Task: estimate the r2SCAN+U shifted to the HSE06 gap result for VO2H in Pnma.
Answer: refractive index in the long-wavelength limit 2.12, electronic dielectric constant 4.49, index of refraction at 589 nm 2.30, long-wavelength birefringence 0.098, double refraction for 589 nm light 0.201 and direct-transition absorption onset at α = 1 × 10⁴ cm⁻¹ 2.44 eV

Task: estimate the r2SCAN+U+rVV10 shifted to the HSE06 gap result for VSnKCl6 in P312.
Answer: refractive index in the long-wavelength limit 1.94, electronic dielectric constant 3.77, index of refraction at 589 nm 1.37, long-wavelength birefringence 0.213, double refraction for 589 nm light 0.652 and direct-transition absorption onset at α = 1 × 10⁴ cm⁻¹ 1.76 eV

Q: What does r2SCAN+rVV10 shifted to the HSE06 gap give for C26H36N2O2 in P-1?
A: The refractive index in the long-wavelength limit is 1.73, the electronic dielectric constant is 2.98, the index of refraction at 589 nm is 1.76, the long-wavelength birefringence is 0.222, the double refraction for 589 nm light is 0.252 and the Abbe's number is 29.

Q: What does r2SCAN+U shifted to the HSE06 gap give for CrFeCoO4 in P4122?
A: The refractive index in the long-wavelength limit is 2.16, the electronic dielectric constant is 4.67, the index of refraction at 589 nm is 2.25, the long-wavelength birefringence is 0.018, the double refraction for 589 nm light is 0.026 and the Abbe's number is 17.

Q: What does r2SCAN shifted to the HSE06 gap give for Rb3AgSe2O8 in P-3m1?
A: The refractive index in the long-wavelength limit is 1.69, the electronic dielectric constant is 2.86, the index of refraction at 589 nm is 1.71, the long-wavelength birefringence is 0.018, the double refraction for 589 nm light is 0.018 and the Abbe's number is 44.

Q: What does r2SCAN shifted to the HSE06 gap give for MnLi2S3 in C2/m?
A: The refractive index in the long-wavelength limit is 3.28, the electronic dielectric constant is 10.8, the index of refraction at 589 nm is 3.54, the long-wavelength birefringence is 0.451, the double refraction for 589 nm light is 0.769 and the direct-transition absorption onset at α = 1 × 10⁴ cm⁻¹ is 1.51 eV.

Task: estimate the r2SCAN+rVV10 shifted to the HSE06 gap result for C13H13AgN4O3S in P-1.
Answer: refractive index in the long-wavelength limit 1.87, electronic dielectric constant 3.49, index of refraction at 589 nm 1.96, long-wavelength birefringence 0.566, double refraction for 589 nm light 0.708 and Abbe's number 12

Task: estimate the r2SCAN shifted to the HSE06 gap result for BaPdP2O8 in C2/m.
Answer: refractive index in the long-wavelength limit 2.00, electronic dielectric constant 3.98, index of refraction at 589 nm 2.10, long-wavelength birefringence 0.112, double refraction for 589 nm light 0.147 and Abbe's number 11

Q: What does r2SCAN+rVV10 shifted to the HSE06 gap give for Cd4ZnSe5 in R3m?
A: The refractive index in the long-wavelength limit is 2.49, the electronic dielectric constant is 6.21, the index of refraction at 589 nm is 2.70, the long-wavelength birefringence is 0.015, the double refraction for 589 nm light is 0.050 and the direct-transition absorption onset at α = 1 × 10⁴ cm⁻¹ is 1.62 eV.

Task: estimate the r2SCAN+rVV10 shifted to the HSE06 gap result for TlLi2NaI4 in I-42m.
Answer: refractive index in the long-wavelength limit 1.85, electronic dielectric constant 3.41, index of refraction at 589 nm 1.91, long-wavelength birefringence 0.031, double refraction for 589 nm light 0.035 and Abbe's number 18

Task: estimate the r2SCAN+rVV10 shifted to the HSE06 gap result for CsAt2F in P4/mmm.
Answer: refractive index in the long-wavelength limit 2.09, electronic dielectric constant 4.37, index of refraction at 589 nm 2.24, long-wavelength birefringence 0.784, double refraction for 589 nm light 1.071 and direct-transition absorption onset at α = 1 × 10⁴ cm⁻¹ 2.97 eV

Q: What does r2SCAN+rVV10 shifted to the HSE06 gap give for C14H10CoN6O4 in Cc?
A: The refractive index in the long-wavelength limit is 1.68, the electronic dielectric constant is 2.82, the index of refraction at 589 nm is 1.71, the long-wavelength birefringence is 0.124, the double refraction for 589 nm light is 0.131 and the Abbe's number is 34.